First-principles data

- Mg2BN2Cl (Pbca, #61), at 600 K: r²SCAN phonon frequency below which 50% of the heat is carried for a grain size of 100 nm 64 cm-1, phonon frequency below which 90% of the heat is carried for a grain size of 100 nm 359 cm-1
- C9H5ClN2O2 (P-1): r2SCAN+rVV10 energy spacing of the two uppermost valence bands 0.07 eV